At the r2SCAN+rVV10 level, Au5SbS4 in P1, #1 shows a cell volume of 1806 Å³, a number of atoms in the cell of 80 and a volume per atom of 22.57 Å³.

At the r2SCAN+rVV10 level, Cs2B2S7 in C2/c, #15 shows a volume of the unit cell (Z = 4) of 1158 Å³.

At the GGA-PBEsol level, wurtzite AlAs shows a unit cell volume of 91.66 Å³ and a number of formula units Z of 2.

At the GGA-PBEsol level, FeCoAl2 in I4/mmm, #139 shows a cell volume V (Z = 2) of 90.68 Å³ and a volume per atom of 11.34 Å³.

According to r²SCAN, RuP2S2 in Cmce, #64 has a conventional cell volume of 328.6 Å³, a number of formula units Z of 4 and a volume per atom of 16.43 Å³.

At the WC level, LiF in P6_3/mmc, #194 shows a unit-cell volume of 37.90 Å³, a number of atoms in the cell of 4 and a volume per atom of 9.476 Å³.

According to r²SCAN, CuInSn2O6 in R3, #146 has a unit-cell volume (hexagonal axes) of 372.8 Å³, a number of atoms in the cell of 30 and a volume per atom of 12.43 Å³.

According to r²SCAN, calcium ferrite-type MgAl2O4 has a unit-cell volume (Z = 4) of 238.6 Å³ and a volume per atom of 8.520 Å³.

According to GGA-PBEsol, Ir2Co4AlGa5 in I4/mmm, #139 has a conventional cell volume of 293.3 Å³ and a number of formula units Z of 2.

According to r²SCAN, ZrPtGe in F-43m has a volume of the conventional unit cell (Z = 4) of 234.5 Å³.

At the r2SCAN+rVV10 level, BaMg2CoH8 in P-3m1 shows a cell volume of 121.2 Å³ and a number of atoms in the cell of 12.

At the PET-OMAD-S (machine-learned potential) level, InAlN2 in P3m1, #156 shows a conventional cell volume (8 atoms) of 103.4 Å³ and a volume per atom of 12.92 Å³.

At the HSE level, HfMoTi2Si4 in Pm, #6 shows a cell volume V of 119.5 Å³, a number of atoms in the cell of 8 and a volume per atom of 14.94 Å³.

At the rVV10 level, Mg4IrAuSn2 in P-6m2, #187 shows a volume of the conventional unit cell (Z = 1) of 167.3 Å³.

At the DFT-LDA level, CaLa2SnC in P4/mmm, #123 shows a cell volume of 127.9 Å³ and a number of formula units Z of 1.

At the MACE-MPA-0 (machine-learned potential) level, Ge3Si5 in Amm2, #38 shows a volume of the unit cell (16 atoms) of 342.1 Å³.

According to r²SCAN, Hf2Ti19Al39 in Pmmm has a unit-cell volume (60 atoms) of 956.4 Å³ and a volume per atom of 15.94 Å³.

According to DFT-LDA, RuCo2Si6 in P-3m1, #164 has a volume of the unit cell of 116.5 Å³ and a number of atoms in the cell of 9.

According to rVV10, C5H6O2 in P21/c (remark: doubtful: two programs disagree under rVV10) has a cell volume V of 892.1 Å³ and a number of atoms in the cell of 104.

According to r²SCAN, SrBe2WO6 in I4_1/a, #88 has a cell volume V of 960.0 Å³ and a number of formula units Z of 8.

According to CHGNet 0.3.0 (machine-learned potential), Ag2Co2AlGaO6 in Pmm2, #25 (remark: not the ground state; doubtful: it relaxed to a cell whose proportions differ from the given one's by over 8%) has a volume of the unit cell of 145.1 Å³ and a number of formula units Z of 1.

According to GGA-PBEsol, NaZr2S4 in R-3m, #166 has a cell volume V (hexagonal axes) of 430.7 Å³ and a number of formula units Z of 3.

At the r²SCAN level, Be2ThTe4 in Cccm shows a unit cell volume (Z = 4) of 769.2 Å³.

At the GGA-PBEsol level, CaMnIrP2 in I-4m2 shows a cell volume V of 151.4 Å³, a number of atoms in the cell of 10 and a volume per atom of 15.14 Å³.